Crystal & Symmetry & Theory & Result \\
\hline
TiHfN2 & R-3m & PET-OMat-S (machine-learned potential) & unit cell volume (hexagonal axes) 128.6 Å³; number of atoms in the cell 12 \\
cubic BaZrO₃ & - & PBEsol & unit cell volume 73.07 Å³; number of atoms in the cell 5 \\
NbAu₆Zn intermetallic & P4/mmm & LDA & unit cell volume 132.2 Å³; number of formula units Z 1 \\
calcium lead bromide CaPb₃Br₈ & Pm-3m & r2SCAN+rVV10 & unit cell volume (Z = 1) 382.3 Å³; volume per atom 31.86 Å³ \\
GaAl₂BAs₄ & P3m1 & GFN1-xTB (tight binding) & unit cell volume (Z = 1) 160.3 Å³ \\
Mg2HfTiO6 & R3 & r²SCAN & unit cell volume (hexagonal axes) 323.7 Å³; number of atoms in the cell 30 \\
Na4H2O2BrCl & Pm & PBEsol & unit cell volume (Z = 1) 158.0 Å³; volume per atom 15.80 Å³ \\
beryllium mercury selenide BeHg₄Se₅ & I-4 & MS1 & unit cell volume (Z = 2) 527.7 Å³ \\
TaRhCo₂ intermetallic & P4/mmm & r²SCAN & unit cell volume 50.76 Å³; number of atoms in the cell 4; volume per atom 12.69 Å³ \\
Ti₆Ta₂Mo intermetallic & P-3 & r²SCAN & unit cell volume 154.3 Å³; number of formula units Z 1; volume per atom 17.14 Å³ \\
KAuCdS2 & P2/c & r2SCAN+rVV10 & unit cell volume (Z = 2) 252.9 Å³ \\
Sc₄Ga₃PN₈ & Pm & PET-OMAD-S (machine-learned potential) & unit cell volume 197.3 Å³; number of formula units Z 1; volume per atom 12.33 Å³ \\